PBE+D3(BJ) predicts that ordered Sn₀.₅Ge₀.₅SSe (Cm) has a conventional cell volume of 539.0 Å³ and a number of atoms in the cell of 24.
PBEsol gives Ca2 H1 N1 (P-3m1) a conventional cell volume of 63.46 Å³, a number of formula units Z of 1 and a volume per atom of 15.87 Å³.
PBEsol predicts that Nb1 Ni1 Si3 Ti1 (Amm2) has a conventional cell volume of 165.6 Å³ and a number of atoms in the cell of 12.
r2SCAN gives Ag3 Li1 (Pm-3m) a conventional cell volume of 66.13 Å³, a number of formula units Z of 1 and a volume per atom of 16.53 Å³.
HSE06+D3 gives Fe1 Nd1 O3 (Pnma) a conventional cell volume (20 atoms) of 232.0 Å³.
r2SCAN predicts that Al1 C1 Nb2 (R-3m) has a conventional cell volume (hexagonal axes, Z = 3) of 177.8 Å³.
r2SCAN predicts that Ba6 F26 Mg7 (Immm) has a conventional cell volume of 1065 Å³ and a number of formula units Z of 2.
PET-OMAD-S (machine-learned potential) gives Cu4Ag2Al9 (C2) a conventional cell volume (30 atoms) of 439.0 Å³ and a volume per atom of 14.63 Å³.
r2SCAN+rVV10 predicts that Ge1 Pb1 Se2 (Pmn2₁) has a conventional cell volume (Z = 2) of 211.3 Å³.
rev-vdW-DF2 gives K3 Se5 Ta1 (P2₁) a conventional cell volume (Z = 2) of 500.0 Å³ and a volume per atom of 27.78 Å³.
PBEsol predicts that Nb4 Zn3 (P6/mmm) has a conventional cell volume (7 atoms) of 109.9 Å³.
MACE-MPA-0 (machine-learned potential) gives Ir3 Pd1 (Pm-3m) a conventional cell volume of 58.05 Å³ and a number of formula units Z of 1.
PET-MAD-S 1.6 (machine-learned potential) predicts that Ga2 N4 Si1 Sr1 (I-42m) has a conventional cell volume of 194.7 Å³ and a number of formula units Z of 2.
PBEsol+D3(BJ) gives In5 P4 Sb1 (I-4m2) a conventional cell volume of 535.3 Å³ and a number of formula units Z of 2.
PET-OMAD-S+D3(BJ) (machine-learned potential) gives Bi4 Cs1 K2 Rb1 Sr4 (I4mm) a conventional cell volume of 1028 Å³ and a number of formula units Z of 2.
r2SCAN gives Rb2PtC2 (P4122) a conventional cell volume of 525.0 Å³ and a number of atoms in the cell of 20.